Calculated properties

When V<sub>In</sub><sup>0</sup> in antiperovskite La<sub>3</sub>InN (In-rich) is calculated with r²SCAN+rVV10, the defect formation enthalpy ΔH<sub>f</sub> is 4.0 eV.
When La3NiAg in C2/m is calculated with DFT (r2SCAN), the La–Ni nearest-neighbor distance is 2.68 Å, the distance between nearest silver atoms is 2.77 Å and the La–Ag nearest-neighbor distance is 3.18 Å.
When ordered PbZr<sub>0.75</sub>Ti<sub>0.25</sub>O<sub>3</sub>(101) in No. 107 is calculated with DFT (r2SCAN), the γ<sub>surf</sub> is 1.0 J m-2.
We ran DFT (r2SCAN) on AgCrTeO6 in Cc (at 600 K) and found that its intragrain lattice thermal conductivity along a for a grain size of 100 nm is 3.1 W m-1 K-1, its single-grain lattice thermal conductivity κ<sub>l</sub> (b axis, 100 nm grain) is 2.9 W m-1 K-1 and its κ<sub>L</sub> along c in a single 100 nm grain is 1.4 W m-1 K-1.
When InGaIrO<sub>6</sub> in No. 163 is calculated with r²SCAN with spin–orbit coupling, the O orbital moment for magnetization along [120] is 0.008 μ_B.
When MnSeO<sub>3</sub> in No. 62 is calculated with r²SCAN+U, the pressure coefficient of the band gap dE_g/dP is -47.8 meV/GPa, the calculated volumetric deformation potential of the energy gap is 4.17 eV, the calculated volume deformation potential of the minimum direct band gap is 4.21 eV, the d(log moment)/d(log volume) is 0.09 and the bulk modulus (K) is 87.3 GPa.
When AgAuGa<sub>2</sub>Te<sub>4</sub> in No. 82 is calculated with r²SCAN with spin–orbit coupling (remark: The undoped crystal's own electrons and holes change the coefficient by 10 μV/K or more up to 10¹⁸ per cm³ at 300 K, up to 10¹⁹ at 600 K and up to 10¹⁹ at 900 K, and the second set's often at heavier doping and lower temperature too. Those values, of which some even have their sign reversed, hang on the gap, and on giving electrons and holes the same relaxation time. r2SCAN usually makes a gap too narrow. HSE06 gives these bands a gap of 0.58 eV), the intrinsic electron or hole concentration at room temperature is 4.5e+16 cm^-3, the intrinsic electron or hole concentration at 600 K is 7.1e+17 cm^-3 and the intrinsic electron or hole concentration at 900 K is 2.8e+18 cm^-3.
When Re<sub>W</sub>-O<sub>Se</sub> in 2H-WSe<sub>2</sub> in No. 194 is calculated with hybrid DFT (HSE06) (remark: the donor level of Re_W is probably too deep), the association energy for E<sub>F</sub> at the VBM (positive if bound) is -0.28 eV, the association energy for E<sub>F</sub> at midgap (positive if bound) is -0.28 eV, the association energy for E<sub>F</sub> at the CBM (positive if bound) is -0.15 eV and the association energy for neutral defects (positive if bound) is -0.13 eV.
When GaAsP (P fraction 0.125)/SiGe (Ge fraction 0.875), pseudomorphic on GaAs<sub>0.25</sub>P<sub>0.75</sub>(110) is calculated with HSE06 with spin–orbit coupling (remark: this method failed a lab check: barrier for electrons), the conduction band offset E<sub>c</sub>(Si<sub>0.125</sub>Ge<sub>0.875</sub>) − E<sub>c</sub>(GaAs<sub>0.875</sub>P<sub>0.125</sub>) is -0.361 eV.
When In<sub>2</sub>O<sub>3</sub> in No. 62 is calculated with DFT (r2SCAN), the distance to the convex hull is 223 meV per atom, the cohesive energy is 4.29 eV per atom and the density is 7.78 g cm⁻³. As measured, In2O3 (Ia-3) has a cohesive energy of 4.46 eV per atom (heats of formation). As measured, In2O3 (bcc, Ia-3) has a density of 7.18 g/cm³.
We ran EAM (force field) on NiMo<sub>5</sub> in No. 65 and found that its min. optical phonon freq. at Γ (imag. as negative) is 148.7 cm-1.
We ran DFT (r2SCAN) on Ti<sub>6</sub>IrIn in No. 200 and found that its d(log moment)/d(log volume) is 4.81 and its bulk modulus (K) is 137 GPa.
When K<sub>3</sub>ScTa<sub>2</sub>O<sub>8</sub> in No. 164 is calculated with r²SCAN shifted to the HSE06 gap, the long-wavelength refractive index is 1.77, the ε<sub>∞</sub> is 3.15, the n(589 nm) is 1.80, the zero-frequency electronic birefringence Δn(0) is 0.064, the 589 nm birefringence is 0.067 and the Abbe number is 43.
When ZrRuFeGe in No. 216 is calculated with DFT (PBEsol), the min. optical phonon freq. at Γ (imag. as negative) is 189.1 cm-1.
When MgBi<sub>3</sub> in No. 44 is calculated with r²SCAN+rVV10, the heat of formation is 0.0 eV per atom.
We ran hybrid DFT (HSE06) on Nb3Ru4In in R-3m and found that its cell volume per atom is 16 Å³/atom.